r2SCAN run on Ti₄SnO₁₀ (P-1) finished: field gradient Vzz (Sn) = -3.60 ×10²¹ V/m², field gradient's asymmetry (Sn) = 0.98
r2SCAN run on Ba2H3At (P-3m1) finished: field gradient Vzz (Ba) = 5.58 ×10²¹ V/m², field gradient's asymmetry (Ba) = 0.00, quadrupole coupling size (Ba) = 31.9 MHz, highest NQR line (Ba) = 15.9 MHz, field gradient Vzz (At) = 18.1 ×10²¹ V/m², field gradient's asymmetry (At) = 0.00
r2SCAN run on Y₅TiN₆ (C2/m) finished: field gradient Vzz (Ti) = 0.43 ×10²¹ V/m², field gradient's asymmetry (Ti) = 0.60, quadrupole coupling size (Ti) = 2.59 MHz, highest NQR line (Ti) = 0.535 MHz
r2SCAN run on Ca₂CuGa₃Ge₄ (P-4m2) finished: field gradient Vzz (Ca) = -0.40 ×10²¹ V/m², field gradient's asymmetry (Ca) = 0.37, quadrupole coupling size (Ca) = 0.394 MHz, highest NQR line (Ca) = 0.083 MHz, field gradient Vzz (Cu) = -1.58 ×10²¹ V/m², field gradient's asymmetry (Cu) = 0.00
r2SCAN run on Rb3Li2TiF9 (P-3m1) finished: field gradient Vzz (Li) = 0.24 ×10²¹ V/m², field gradient's asymmetry (Li) = 0.00, quadrupole coupling size (Li) = 0.229 MHz, highest NQR line (Li) = 0.114 MHz, field gradient Vzz (Ti) = 0.135 ×10²¹ V/m², field gradient's asymmetry (Ti) = 0.00
r2SCAN run on Ta₂PtAl (P4mm) finished: field gradient Vzz (Al) = -0.95 ×10²¹ V/m², field gradient's asymmetry (Al) = 0.00, quadrupole coupling size (Al) = 3.36 MHz, highest NQR line (Al) = 1.01 MHz
r2SCAN run on SrCu₂S₂ (Fddd) finished: field gradient Vzz (Sr) = 3.27 ×10²¹ V/m², field gradient's asymmetry (Sr) = 0.91, quadrupole coupling size (Sr) = 24.1 MHz, highest NQR line (Sr) = 3.74 MHz, field gradient Vzz (Cu) = -2.68 ×10²¹ V/m², field gradient's asymmetry (Cu) = 0.82
r2SCAN run on CoAuAl₂ (P4/mmm) finished: field gradient Vzz (Co) = 1.21 ×10²¹ V/m², field gradient's asymmetry (Co) = 0.04, quadrupole coupling size (Co) = 12.3 MHz, highest NQR line (Co) = 2.63 MHz, field gradient Vzz (Al) = 0.18 ×10²¹ V/m², field gradient's asymmetry (Al) = 0.09
r2SCAN run on Fr₂CaZn₃F₁₂ (R-3m) finished: field gradient Vzz (Zn) = -0.93 ×10²¹ V/m², field gradient's asymmetry (Zn) = 0.07, quadrupole coupling size (Zn) = 2.74 MHz, highest NQR line (Zn) = 0.821 MHz
r2SCAN run on Rh₃Zn₂Al (Cmmm) finished: field gradient Vzz (Al) = 0.06 ×10²¹ V/m², field gradient's asymmetry (Al) = 0.79, quadrupole coupling size (Al) = 0.228 MHz, highest NQR line (Al) = 0.063 MHz
r²SCAN+rVV10 run on La₆Sb₂As₃Te (C2/m) finished: field gradient Vzz (Sb) = 0.65 ×10²¹ V/m², field gradient's asymmetry (Sb) = 0.22, quadrupole coupling size (Sb) = 8.50 MHz, highest NQR line (Sb) = 2.52 MHz, field gradient Vzz (Te) = -2.29 ×10²¹ V/m², field gradient's asymmetry (Te) = 0.46
r2SCAN run on Sr₃RuC₄ (C2/m) finished: field gradient Vzz (Ru) = -28.6 ×10²¹ V/m², field gradient's asymmetry (Ru) = 0.19, quadrupole coupling size (Ru) = 318 MHz, highest NQR line (Ru) = 94.7 MHz
r²SCAN+rVV10 run on LiScIn₂Br₆ (P2₁/c) finished: field gradient Vzz (Li) = -0.009 ×10²¹ V/m², field gradient's asymmetry (Li) = 0.82, quadrupole coupling size (Li) = 0.0090 MHz, highest NQR line (Li) = 0.005 MHz, field gradient Vzz (Sc) = 0.179 ×10²¹ V/m², field gradient's asymmetry (Sc) = 0.97
r2SCAN run on YCu6Au6 (Immm) finished: field gradient Vzz (Y) = 1.68 ×10²¹ V/m², field gradient's asymmetry (Y) = 0.05
r2SCAN run on Ti₂NbFe₉ (R-3m) finished: field gradient Vzz (Ti) = 0.67 ×10²¹ V/m², field gradient's asymmetry (Ti) = 0.00, quadrupole coupling size (Ti) = 3.98 MHz, highest NQR line (Ti) = 0.853 MHz, field gradient Vzz (Nb) = 8.90 ×10²¹ V/m², field gradient's asymmetry (Nb) = 0.00
r2SCAN run on KTaMoO₆ (P3) finished: field gradient Vzz (K) = -0.91 ×10²¹ V/m², field gradient's asymmetry (K) = 0.00, quadrupole coupling size (K) = 1.33 MHz, highest NQR line (K) = 0.666 MHz, field gradient Vzz (Ta) = 15.4 ×10²¹ V/m², field gradient's asymmetry (Ta) = 0.00